rev-vdW-DF2 run on F₂HP in P2₁2₁2₁, orthorhombic finished: cell volume = 206.6 Å³, number of formula units Z = 4
DFT (r2SCAN) run on Be₂CuGaTe₄ in I4̄, tetragonal finished: cell volume = 397.4 Å³, number of formula units Z = 2
HSE06+D3(BJ) run on S₂Ta in C2/m, monoclinic finished: unit cell volume (Z = 4) = 218.7 Å³, volume per atom = 18.23 Å³
PET-OMat-S (machine-learned potential) run on Au₂Ba in I4₁/amd, tetragonal finished: unit-cell volume (Z = 4) = 360.3 Å³, volume per atom = 30.03 Å³